At the r2SCAN meta-GGA level, AlB2-type zirconium diboride shows a ρ0λ along c of 24.40 10⁻¹⁶ Ω m².
According to DFT (PBEsol), LaAl2As2 (P-3m1) has a ρ0λ along c of 17.76 10⁻¹⁶ Ω m².